Calculated properties

formula & space group & method & result \\
\hline
ordered Cd₀.₂₅Mg₀.₇₅Se & Cm & PET-MAD-S 1.6+D3(BJ) (machine-learned potential) & volume of the conventional unit cell 423.9 Å³; number of atoms in the cell 16 \\
BeHgGe2As4 & Fmm2 & PET-OMAD-S (machine-learned potential) & volume of the conventional unit cell (32 atoms) 707.2 Å³; volume per atom 22.10 Å³ \\
AgMn3F10 & C2/m & PBE & volume of the conventional unit cell (Z = 2) 402.6 Å³; volume per atom 14.38 Å³ \\
zirconium tantalum nitride (ZrTaN) & P4/nmm & r2SCAN & volume of the conventional unit cell 86.76 Å³; number of formula units Z 2; volume per atom 14.46 Å³ \\